Compound; Symmetry; System; Functional; Remark; Result; expt.
K₂PbNi(NO₂)₆; Fm-3, No. 202; (100) surface, 2 O termination above a half layer of K and N; r2SCAN+U; -; calculated gap at face 1.17 eV; -
YPdCu2Ga4; R-3m; -; DFT-r2SCAN; -; "field gradient Vzz (Cu) 0.37 ×10²¹ V/m²; field gradient's asymmetry (Cu) 0.00; quadrupole coupling size (Cu) 1.98 MHz; highest NQR line (Cu) 0.988 MHz"; -
Cs₂Mo₄O₁₃; P-1, No. 2; -; r2SCAN + spin-orbit coupling; -; "valence spin splitting 0.00 meV; valence spin splitting coefficient α 0.00 eV Å; conduction spin splitting 0.00 meV; conduction spin splitting coefficient α 0.00 eV Å"; -
La₂ZrO₅; Pnma, No. 62; n-type carriers; HSE06 + spin-orbit coupling; -; "Seebeck coefficient at 600 K (doping 1e+18 per cm³) -720 μV/K; Seebeck coefficient at 600 K (doping 1e+19 per cm³) -522 μV/K; Seebeck coefficient at 600 K (doping 1e+20 per cm³) -325 μV/K; Seebeck coefficient at 600 K (doping 1e+21 per cm³) -134 μV/K"; -
B27 TiSi; -; -; DFT (LDA); -; lowest optical phonon at the zone centre (negative if imaginary) 173.1 cm⁻¹; -
Ga₂GeO₅; Pnnm, No. 58; -; DFT-r2SCAN; -; bulk modulus 132 GPa; -
stannite-type Cu₂CdSnTe₄; -; (110) biaxial strain, ε = -2.4%; DFT-r2SCAN; -; volume 29.4 Å³/atom; -
Sc₃PtGa₂AlGe₂; Amm2, No. 38; -; DFT-r2SCAN; -; "interband ε2 (3 eV) 18; interband ε2 (5 eV) 9.5"; -
InVO4; Cmcm; Zn substituting for V, 1 in 6; DFT-PBEsol; -; substitution energy 10.08 eV; -
TlAlO₂; Fd-3m, No. 227; p-type carriers; HSE06 + spin-orbit coupling; -; "highest power factor over relaxation time (300 K) 36 ×10¹⁰ W/(m K² s); highest power factor over relaxation time (600 K) 58 ×10¹⁰ W/(m K² s); highest power factor over relaxation time (900 K) 68 ×10¹⁰ W/(m K² s)"; -
Sn₃Cu₂AgS₈; R-3m, No. 166; -; DFT-PBEsol; -; volume 20.9 Å³/atom; -
Ga₄AlN₂As₃; R3m, No. 160; -; PET-MAD-S 1.6 (machine-learned potential); -; "shear modulus (Hill average) 49.36 GPa; Young's modulus (Hill average) 126.2 GPa; elastic constant C11 152.7 GPa; elastic constant C12 63.14 GPa; elastic constant C13 53.75 GPa; elastic constant C33 214.4 GPa"; -
Mn3NiP2; P-62m; -; DFT-r2SCAN; -; bulk modulus 100 GPa; -
Ni2Be3B; P63/mmc; compare: mixture; DFT (LDA); -; "volume in LDA 7.48 Å³ per atom; formation energy in LDA -0.340 eV per atom"; -
Ru (10-11)/1L WS₂ junction; -; -; r2SCAN+rVV10 with HSE06 band edges; this method failed a lab check: a barrier's change between two contacts, against spectra; "electron barrier 0.855 eV; hole barrier 1.21 eV"; -
K₂Li₂ZrO₄; C2/m, No. 12; -; DFT-r2SCAN; -; "nearest neighbours (Li–O) 1.90 Å; nearest neighbours (Zr–O) 2.11 Å; nearest neighbours (K–O) 2.81 Å"; -
BaCaSb; I4/mmm, No. 139; -; r2SCAN+rVV10; -; formation energy -1.16 eV/atom; -
Mg₂Pt₄Si₃; Cmce, No. 64; -; DFT-r2SCAN; -; "nearest neighbours (Pt–Si) 2.39 Å; nearest neighbours (Mg–Pt) 2.81 Å"; -
AgIn₃P₂Se₂; P-4m2, No. 115; -; r2SCAN+rVV10; -; "density 5.26 g/cm³; energy above competing phases 12 meV/atom; cohesive energy 3.37 eV/atom"; -
Ru4O5; Cmcm; -; r2SCAN+rVV10; -; density of states within about 0.4 eV of the Fermi level 0.758 states/eV per atom; -
Ba₂PoO; P4/nmm, No. 129; -; r2SCAN shifted to the HSE06 gap + spin-orbit coupling; -; "refractive index at long wavelengths 2.35; electronic permittivity 5.50; refractive index at 589 nm 2.60; birefringence at long wavelengths 0.099; birefringence at 589 nm 0.225; onset of direct absorption at 1 per μm 1.97 eV"; -
HfO; P-62m, No. 189; -; DFT-r2SCAN; doubtful; "lattice constant a 5.209 Å; lattice constant c 3.175 Å"; -
L12 Ni3Pd; Pm-3m; (111) surface, ending in Ni3Pd over Ni3Pd; DFT-r2SCAN; -; "moment within spheres of topmost atoms (Ni) 0.95 μB; moment within spheres of topmost atoms (Pd) 0.29 μB"; -
SrRhPtSn2; P4/nmm; -; DFT-r2SCAN; -; resistivity times mean free path along worst axis 40.3 ×10⁻¹⁶ Ω m²; -
orthorhombic Pd₇Se₄ (100)/rhombohedral Bi (01-12); -; -; r2SCAN+rVV10; -; "work of separation 1.37 J/m²; shortest distance across 2.67 Å; contact potential 0.775 eV"; -
wurtzite CdSe; P63mc; +2.25% shear strain between [11-20] and [0001]; GAM; -; electron effective mass 0.06 m_e; unstrained CdSe (P63mc): electron mass = 0.13 m_e (at Γ)
Ba₂ScTaSe₆; Fm-3m, No. 225; -; r2SCAN+rVV10; -; "nearest neighbours (Ta–Se) 2.53 Å; nearest neighbours (Sc–Se) 2.61 Å; nearest neighbours (Ba–Se) 3.64 Å"; -
ordered Mo₀.₅W₀.₅C; P6₃/mmc, No. 194; -; DFT-r2SCAN; -; "resistivity from phonons at 300 K (in the basal plane) 42.66 μΩ cm; resistivity from phonons at 300 K (along c) 37.87 μΩ cm; electron-phonon coupling constant λ 0.462; electrons' mean free path at 300 K 5.336 nm"; -
NbN; Cm, No. 8; keeping the WN lattice; DFT-r2SCAN; -; "mean distance to the nearest neighbour 2.091 Å; mean distance from the Nb site to its 5 nearest neighbours 2.119 Å"; -
K₆MgTe₄; P6₃mc, No. 186; -; r2SCAN+rVV10; -; "nearest neighbours (Mg–Te) 2.82 Å; nearest neighbours (K–Te) 3.41 Å"; -
ordered Hf₀.₅Zr₀.₅Cu; P4mm, No. 99; -; PET-OMAD-S (machine-learned potential); -; "elastic constant C44 67.29 GPa; Poisson's ratio (Hill average) 0.319; longitudinal speed of sound in a polycrystal 4.326 km/s; transverse speed of sound in a polycrystal 2.232 km/s; elastic Debye temperature 291.7 K"; -
Y₂Ni₃MnGe₄; P-4m2, No. 115; under biaxial strain of -2.4% in the (001) plane, other dimensions fixed; MACE-MPA-0 (machine-learned potential); -; "energy relative to the unstrained cell 13.41 meV/atom; mean in-plane stress, positive in tension -5.758 GPa"; -